Simulation summary

Within r2SCAN + spin-orbit coupling, n-type carriers in monoclinic Ca5SrS6 (C2/m) is found to have a Seebeck coefficient at 600 K and a carrier concentration of 1e+18 cm⁻³ of -592 μV/K, a Seebeck coefficient at 600 K and a carrier concentration of 1e+19 cm⁻³ of -395 μV/K, a Seebeck coefficient at 600 K and a carrier concentration of 1e+20 cm⁻³ of -205 μV/K and a Seebeck coefficient at 600 K and a carrier concentration of 1e+21 cm⁻³ of -59 μV/K. N-type carriers in tetragonal Cd4MgO5 (I4/m) was studied in HSE06 + spin-orbit coupling, where its Seebeck coefficient at 600 K and a carrier concentration of 1e+18 cm⁻³ equals -378 μV/K, its Seebeck coefficient at 600 K and a carrier concentration of 1e+19 cm⁻³ equals -190 μV/K and its Seebeck coefficient at 600 K and a carrier concentration of 1e+20 cm⁻³ equals -60 μV/K. Within HSE06 + spin-orbit coupling, n-type carriers in orthorhombic BiSF (Pnma) is found to have a Seebeck coefficient at 600 K and a carrier concentration of 1e+18 cm⁻³ of -644 μV/K, a Seebeck coefficient at 600 K and a carrier concentration of 1e+19 cm⁻³ of -446 μV/K, a Seebeck coefficient at 600 K and a carrier concentration of 1e+20 cm⁻³ of -250 μV/K and a Seebeck coefficient at 600 K and a carrier concentration of 1e+21 cm⁻³ of -79 μV/K. Within HSE06 + spin-orbit coupling, hole-type charge carriers in LiNbO3-type SnZnO3 (R3c) is found to have a Seebeck coefficient at 600 K and a carrier concentration of 1e+18 cm⁻³ of 831 μV/K, a Seebeck coefficient at 600 K and a carrier concentration of 1e+19 cm⁻³ of 633 μV/K, a Seebeck coefficient at 600 K and a carrier concentration of 1e+20 cm⁻³ of 435 μV/K and a Seebeck coefficient at 600 K and a carrier concentration of 1e+21 cm⁻³ of 238 μV/K. Within HSE06 + spin-orbit coupling, n-type carriers in orthorhombic ZnNaF3 (Pnma) is found to have a Seebeck coefficient at 600 K and a carrier concentration of 1e+18 cm⁻³ of -493 μV/K, a Seebeck coefficient at 600 K and a carrier concentration of 1e+19 cm⁻³ of -298 μV/K and a Seebeck coefficient at 600 K and a carrier concentration of 1e+20 cm⁻³ of -124 μV/K. Within HSE06 + spin-orbit coupling, hole-type charge carriers in orthorhombic BaOCNI (Pnma) is found to have a Seebeck coefficient at 600 K and a carrier concentration of 1e+18 cm⁻³ of 696 μV/K, a Seebeck coefficient at 600 K and a carrier concentration of 1e+19 cm⁻³ of 497 μV/K, a Seebeck coefficient at 600 K and a carrier concentration of 1e+20 cm⁻³ of 300 μV/K and a Seebeck coefficient at 600 K and a carrier concentration of 1e+21 cm⁻³ of 109 μV/K. Within HSE06 + spin-orbit coupling, n-type carriers in monoclinic La2Si2O7 (P21/c) is found to have a Seebeck coefficient at 600 K and a carrier concentration of 1e+18 cm⁻³ of -512 μV/K, a Seebeck coefficient at 600 K and a carrier concentration of 1e+19 cm⁻³ of -317 μV/K, a Seebeck coefficient at 600 K and a carrier concentration of 1e+20 cm⁻³ of -141 μV/K and a Seebeck coefficient at 600 K and a carrier concentration of 1e+21 cm⁻³ of -59 μV/K. Within HSE06 + spin-orbit coupling, n-type carriers in monoclinic ZnN6 (P21/c) (remark: The electrons are so heavy that they may hop rather than move in bands, which the calculation assumes) is found to have a Seebeck coefficient at 600 K and a carrier concentration of 1e+18 cm⁻³ of -756 μV/K, a Seebeck coefficient at 600 K and a carrier concentration of 1e+19 cm⁻³ of -558 μV/K, a Seebeck coefficient at 600 K and a carrier concentration of 1e+20 cm⁻³ of -359 μV/K and a Seebeck coefficient at 600 K and a carrier concentration of 1e+21 cm⁻³ of -154 μV/K. Within r2SCAN + spin-orbit coupling, n-type carriers in tetragonal DySe2 (P4/nmm) (remark: The undoped crystal's own electrons and holes change the coefficient by 10 μV/K or more up to 10²¹ per cm³ at 300 K, up to 10²¹ at 600 K and up to 10²¹ at 900 K, and the second set's often at heavier doping and lower temperature too. Those values, of which some even have their sign reversed, hang on the overlap, and on giving electrons and holes the same relaxation time. r2SCAN can close a real gap) is found to have a Seebeck coefficient at 600 K and a carrier concentration of 1e+18 cm⁻³ of 1 μV/K, a Seebeck coefficient at 600 K and a carrier concentration of 1e+19 cm⁻³ of 1 μV/K, a Seebeck coefficient at 600 K and a carrier concentration of 1e+20 cm⁻³ of 1 μV/K and a Seebeck coefficient at 600 K and a carrier concentration of 1e+21 cm⁻³ of 2 μV/K. Hole-type charge carriers in monoclinic HfMgLa2O6 (P21/c) was studied in r2SCAN + spin-orbit coupling, where its Seebeck coefficient at 600 K and a carrier concentration of 1e+18 cm⁻³ equals 802 μV/K, its Seebeck coefficient at 600 K and a carrier concentration of 1e+19 cm⁻³ equals 603 μV/K, its Seebeck coefficient at 600 K and a carrier concentration of 1e+20 cm⁻³ equals 406 μV/K and its Seebeck coefficient at 600 K and a carrier concentration of 1e+21 cm⁻³ equals 214 μV/K. N-type carriers in monoclinic Ge2P2S6 (Pc) was studied in HSE06 + spin-orbit coupling, where its Seebeck coefficient at 600 K and a carrier concentration of 1e+18 cm⁻³ equals -614 μV/K, its Seebeck coefficient at 600 K and a carrier concentration of 1e+19 cm⁻³ equals -416 μV/K, its Seebeck coefficient at 600 K and a carrier concentration of 1e+20 cm⁻³ equals -223 μV/K and its Seebeck coefficient at 600 K and a carrier concentration of 1e+21 cm⁻³ equals -67 μV/K. Within r2SCAN + spin-orbit coupling, hole-type charge carriers in tetragonal Bi2LuO4I (P4/mmm) is found to have a Seebeck coefficient at 600 K and a carrier concentration of 1e+18 cm⁻³ of 679 μV/K, a Seebeck coefficient at 600 K and a carrier concentration of 1e+19 cm⁻³ of 481 μV/K, a Seebeck coefficient at 600 K and a carrier concentration of 1e+20 cm⁻³ of 284 μV/K and a Seebeck coefficient at 600 K and a carrier concentration of 1e+21 cm⁻³ of 105 μV/K.